Simulation summary

Crystal, Symmetry, System, Method, Result
Nb₂Cr₂C₃, R3̄m, "double counting: fixed, bands: pbesol, kelvin: 600", PBEsol+DMFT at 600 K with a fixed double counting, relative DMFT spectral weight of the magnetic ions at the poorer gap edge (taken as 0 for no gap or a gap set by a wide band) 0.00 %
NbCrSi, P6̄2m, -, PBEsol+DMFT at 600 K with a fixed double counting, relative DMFT spectral weight of the magnetic ions at the poorer gap edge (taken as 0 for no gap or a gap set by a wide band) 0.00 %; mean long-time local moment on chromium in dynamical mean-field theory 1.12 Bohr magnetons
Ti₃Cu₂O, P4₁32, -, r²SCAN+DMFT at 600 K with a fixed double counting, relative DMFT spectral weight of the magnetic ions at the poorer gap edge (taken as 0 for no gap or a gap set by a wide band) 0.00 %
ReMnC, P6₃mc, "double counting: fixed, bands: r2scan, kelvin: 600", r²SCAN+DMFT at 600 K with a fixed double counting, relative DMFT spectral weight of the magnetic ions at the poorer gap edge (taken as 0 for no gap or a gap set by a wide band) 0.00 %
Fe9Ga, P4/mmm, "double counting: fixed, bands: pbesol, kelvin: 600", PBEsol+DMFT at 600 K with a fixed double counting, relative DMFT spectral weight of the magnetic ions at the poorer gap edge (taken as 0 for no gap or a gap set by a wide band) 0.00 %; mean long-time local moment on iron in dynamical mean-field theory 1.77 Bohr magnetons
NiPd₅, C2/m, "double counting: fixed, bands: pbesol, kelvin: 600", PBEsol+DMFT at 600 K with a fixed double counting, relative DMFT spectral weight of the magnetic ions at the poorer gap edge (taken as 0 for no gap or a gap set by a wide band) 0.00 %
NiSi, Pmmn, -, r²SCAN+DMFT at 600 K with a fixed double counting, relative DMFT spectral weight of the magnetic ions at the poorer gap edge (taken as 0 for no gap or a gap set by a wide band) 0.00 %
Y₃Co₁₃Al₂, Cmmm, "double counting: fixed, bands: r2scan, kelvin: 600", r²SCAN+DMFT at 600 K with a fixed double counting, relative DMFT spectral weight of the magnetic ions at the poorer gap edge (taken as 0 for no gap or a gap set by a wide band) 0.00 %
YCoC, P4/mmm, -, PBEsol+DMFT at 600 K with a fixed double counting, relative DMFT spectral weight of the magnetic ions at the poorer gap edge (taken as 0 for no gap or a gap set by a wide band) 0.00 %
Ti₅MoN₆, C2/m, -, r²SCAN+DMFT at 600 K, relative DMFT spectral weight of the magnetic ions at the poorer gap edge (taken as 0 for no gap or a gap set by a wide band) 0.00 %
CoPd₂Te₂, C2, "double counting: fixed, bands: r2scan, kelvin: 600", r²SCAN+DMFT at 600 K with a fixed double counting, relative DMFT spectral weight of the magnetic ions at the poorer gap edge (taken as 0 for no gap or a gap set by a wide band) 0.00 %